Simulation summary

cubic InCu₆O₈ (space group Fm-3m, No. 225), C_O, 3.12% C / LDA / DOS within ~0.4 eV of E_F: 0.417 states/eV per atom
rhombohedral Pd₃Ba₈P (space group R-3m, No. 166) / r2SCAN+SOC / DOS within ~0.4 eV of E_F: 0.748 states/eV per atom
rock-salt lutetium monobismuthide, Si_Bi, 25% Si / r2SCAN / DOS within ~0.4 eV of E_F: 0.309 states/eV per atom
HfPdSb (space group Pnma) / r2SCAN / DOS within ~0.4 eV of E_F: 0.387 states/eV per atom
NiAs-type TiSe (space group P63/mmc), Sb substituting for Ti, 1 in 18 / r2SCAN / DOS within ~0.4 eV of E_F: 0.749 states/eV per atom
orthorhombic IrC₂ (space group Immm, No. 71), on the lattice of IrB2 / PBEsol / DOS within ~0.4 eV of E_F: 0.494 states/eV per atom / highest Γ-point phonon frequency of the simulation cell: 1013 1/cm
tetragonal In₅N₂P₂Sb (space group I-4m2, No. 119), neutral V_In (next to 4 P), 30-atom cell / LDA / DOS within ~0.4 eV of E_F: 0.289 states/eV per atom
tetragonal PtCoMn₆ (space group P4/mmm, No. 123), neutral Pt_Co, 32-atom cell / r2SCAN (remark: doubtful: the cells may be in different spin or electronic states, so their differences needn't come from the stated change) / DOS within ~0.4 eV of E_F: 0.839 states/eV per atom / electron spin polarization in an energy window around E_F: 11.62 % / net spin magnetic moment per cell: 50.32 Bohr magnetons / largest local spin magnetic moment μ_spin: 3.131 Bohr magnetons
SrNiSiN (space group P4/nmm), C substituting for N, 1 in 8 / r2SCAN / DOS within ~0.4 eV of E_F: 0.340 states/eV per atom
tetragonal yttrium tetraboride (space group P4/mbm, No. 127), Bi_Y, 1 in 8 / HSE06 / DOS within ~0.4 eV of E_F: 0.089 states/eV per atom
NbZr5N6 (space group P4/mmm) / r2SCAN / DOS within ~0.4 eV of E_F: 0.350 states/eV per atom
hexagonal Zr₂HfO₃ (space group P-62c, No. 190) / r2SCAN / DOS within ~0.4 eV of E_F: 0.041 states/eV per atom / highest Γ-point phonon frequency of the simulation cell: 551.2 1/cm / energy of mixing ΔE_mix (reference states: ZrO and HfO, both in space group P-62m): 8.239 meV atom⁻¹